Simulation summary

Within DFT-r2SCAN, Sc5Te2 (Cmcm, #63) is found to have a states at the Fermi level per eV per atom of its element (Sc 3d) of 0.96, a states at the Fermi level per eV per atom of its element (Te 5s) of 0.006 and a states at the Fermi level per eV per atom of its element (Te 5p) of 0.041.

Hg3Sb2Br2 (P-1, #2) was studied in r2SCAN + spin-orbit coupling, where its valence spin splitting equals 0.00 meV, its valence spin splitting coefficient α equals 0.00 eV Å, its conduction spin splitting equals 0.00 meV and its conduction spin splitting coefficient α equals 0.00 eV Å.

ZrV3S5Te3 (P3m1, #156) was studied in rev-vdW-DF2, where its volume equals 20.9 Å³/atom.

TiSiO4 (titanium orthosilicate) (P2/c, #13) was studied in BEEF-vdW, where its calculated smallest direct gap equals 2.586 eV.

C33H33Fe3MoO3P3 (R3, #146) was studied in r2SCAN+rVV10 shifted to the HSE06 gap, where its onset of direct absorption at 1 per μm equals 4.52 eV, its calculated onset above band gap equals 0.10 eV, its onset of direct absorption at 10 per μm equals 4.91 eV, its direct absorption at 589 nm equals 0.00 per μm and its efficiency of an ideal solar cell 0.5 μm thick by direct absorption equals 0.0 %.

Within DFT-HSE06, BiCuIO6 (C2/c, #15) is found to have a sizes of the largest moments within atomic spheres (Cu) of 0.77 μB.

aluminum nitride (10-10) on top of barium aluminate (0001) was studied in r2SCAN+rVV10, where its work of separation equals 2.80 J/m², its shortest distance across equals 1.79 Å and its interface dipole equals 0.78 eV.

Within r2SCAN+U, MnInMoF6 (P-31c, #163) is found to have an effective density of valence states at 300 K of 1.4e+20 per cm³, a distance to the next valence band of its spin of 0.01 eV and a distance to the valence top of the other spin of 0.59 eV.